Simulation summary

At the r2SCAN meta-GGA level, BeZnSi$_{2}$As$_{4}$ (101) [I$\bar{4}$] (a half layer of As termination above Zn and, on the other side, a half layer of As termination above Be) shows a mean surface energy of 0.97 J/m², an empty surface states below conduction bottom of 0.82 eV and a mean tensile surface stress averaged over directions of 2.3 N/m. According to r2SCAN+rVV10, Li2AgAsSe4 [I-4] has a field gradient Vzz (Ag) of -1.22 ×10²¹ V/m², a field gradient's asymmetry (Ag) of 0.00, a field gradient Vzz (As) of 0.68 ×10²¹ V/m², a field gradient's asymmetry (As) of 0.00, a quadrupole coupling size (As) of 5.08 MHz and a highest NQR line (As) of 2.54 MHz. According to r2SCAN meta-GGA, CrMn2Pt9 [P4/mmm] has a mean Bader charge (Cr) of 1.21 e, a mean Bader charge (Mn) of 1.12 e and a mean Bader charge (Pt) of -0.38 e. According to r2SCAN and r2SCAN+rVV10, MgHgSe2 [Pmn21] has a highest polar longitudinal frequency of 315 cm-1. According to r2SCAN meta-GGA, Zr$_{12}$TiAl$_{3}$ [P4/mmm] has an electrons per atom (filled shells, Zr 4d) of 3.1, a band centre from the Fermi level (filled shells, Zr 4d) of -1.49 eV, an electrons per atom (filled shells, Ti 3d) of 2.7, a band centre from the Fermi level (filled shells, Ti 3d) of -1.15 eV, an electrons per atom (filled shells, Al 3p) of 2.4 and a band centre from the Fermi level (filled shells, Al 3p) of -2.25 eV. According to PET-OMAD-S (machine-learned potential), Au$_{2}$AgAl [Cmmm] has a shear modulus (Hill average) of 21.41 GPa, a Young's modulus (Hill average) of 60.93 GPa, a Poisson's ratio (Hill average) of 0.423, a longitudinal speed of sound in a polycrystal of 3.461 km/s, a transverse speed of sound in a polycrystal of 1.264 km/s and an elastic Debye temperature of 168.3 K. At the r2SCAN+rVV10 level, amorphous Al47Hf36La17 oxide (remark: a learned potential made the glass) shows a Cahill-Pohl minimum thermal conductivity at 300 K of 0.99 W/(m K), a Cahill-Pohl minimum thermal conductivity at high temperature of 1.1 W/(m K), a longitudinal speed of sound of 5.30 km/s and a transverse speed of sound of 2.82 km/s. At the r2SCAN+rVV10 with HSE06 band edges level, O vacancy in HfMo2O8 [P-31c] (site 12i at 0.16 0.5 0.13) (remark: further charges may be stable) shows an emission width at 300 K (hole capture at charge +1) of 0.80 eV.